a film of trigonal BaMg₂Bi₂(0001) on hexagonal WSe₂(0001) was studied in r2SCAN+rVV10, where its ideal work of separation (W_sep) equals 0.36 J/m2 and its minimum interfacial distance equals 3.00 Å.
Within r2SCAN+rVV10, a film of cubic HoTe(100) on cubic Cu₃Au(100) is found to have an ideal work of separation (W_sep) of 1.58 J/m2, a minimum interfacial distance of 2.64 Å and a Φ(film) − Φ(substrate) of -1.40 eV.
Within r2SCAN+rVV10, a film of body-centered cubic Li(110) on CrSi2-type TaGe₂(101̄0), lattice match 2 is found to have an ideal work of separation (W_sep) of 2.32 J/m2, a minimum interfacial distance of 2.51 Å and a Φ(film) − Φ(substrate) of -1.38 eV.
Within r2SCAN+rVV10, the TiSi(110)–AgMg(110) interface is found to have a separation work of 1.72 J/m2, a metal–substrate work of adhesion Wa (not exceeding 2σ_metal) of 1.72 J/m2, an angle of contact of 55 degrees and an interlayer distance at the interface of 1.83 Å.